Formula  Symmetry  Functional  Result
SrAg2Zn  R-3m, #166  DFT (r2SCAN)  conventional cell volume (hexagonal axes) 291.0 Å³; number of formula units Z 3
Sn3Ge2  P-3  DFT (r2SCAN)  conventional cell volume 2417 Å³; number of atoms in the cell 80; volume per atom 30.21 Å³
gamma-TiCu  P4/nmm  DFT (r2SCAN)  conventional cell volume (4 atoms) 56.64 Å³; volume per atom 14.16 Å³
V3CrC  C2/m, #12  DFT (r2SCAN)  conventional cell volume 231.8 Å³; number of formula units Z 4
MgCdHgCuO4  Cm, #8  DFT (r2SCAN)  conventional cell volume 214.0 Å³; number of formula units Z 2
CaBe3O4  Ama2, #40  hybrid DFT (HSE06)  conventional cell volume 307.2 Å³; number of formula units Z 4
Ge3As4  Pnma, #62  hybrid DFT (HSE06)  conventional cell volume 837.5 Å³; number of formula units Z 4
Ba5Ga5Sn  P-6m2  DFT (r2SCAN)  conventional cell volume 345.1 Å³; number of atoms in the cell 11
Hg3PbS4  P-43m, #215  MS1  conventional cell volume 227.7 Å³; number of formula units Z 1
CuSc2Se4  Fd-3m, #227  DFT (r2SCAN)  conventional cell volume 1289 Å³; number of formula units Z 8
Mn3Zn2In  P4/mmm, #123  DFT (PBE)  conventional cell volume 89.15 Å³; number of atoms in the cell 6; volume per atom 14.86 Å³
CsAlSTe  Pmm2, #25  DFT (r2SCAN)  conventional cell volume 142.7 Å³; number of atoms in the cell 4; volume per atom 35.68 Å³
Fe2O3  C2  r2SCAN+U  conventional cell volume 726.6 Å³; number of formula units Z 14
PrRu2Si2  Fddd, #70  DFT (r2SCAN)  conventional cell volume 744.4 Å³; number of formula units Z 8
Sc2NiAg  P4/mmm, #123  DFT (PBEsol)  conventional cell volume 69.07 Å³; number of formula units Z 1; volume per atom 17.27 Å³
WRuPtNi  I-4m2  r2SCAN+rVV10  conventional cell volume (Z = 2) 109.0 Å³; volume per atom 13.62 Å³
SrPb2Se3  C2/m  MACE-MPA-0 (machine-learned potential)  conventional cell volume (12 atoms) 368.7 Å³
GdCm(PO4)2  I-4m2, #119  DFT (r2SCAN)  conventional cell volume (24 atoms) 304.3 Å³
PN2F5  Immm, #71  rVV10  conventional cell volume (Z = 2) 234.9 Å³; volume per atom 14.68 Å³
KLi2Al3Si2O10  C2, #5  DFT (r2SCAN)  conventional cell volume 483.8 Å³; number of atoms in the cell 36
GdLaCo4Ni6  Pmmm, #47  PBE+U  conventional cell volume 169.4 Å³; number of formula units Z 1; volume per atom 14.12 Å³
AuAsS  Pca21, #29  r2SCAN+D3(BJ)  conventional cell volume (12 atoms) 261.7 Å³
Ta3WNbC5  Imm2, #44  PET-MAD-S 1.6 (machine-learned potential)  conventional cell volume (Z = 2) 219.6 Å³
AlTi2O5  Cmcm, #63  hybrid DFT (HSE06)  conventional cell volume (Z = 4) 348.2 Å³